Simulation summary

Ti2O (space group Cmcm) by r²SCAN => elastic constant (C44) 97.4 GPa, elastic constant (C55) 75.9 GPa, elastic constant (C66) 96.9 GPa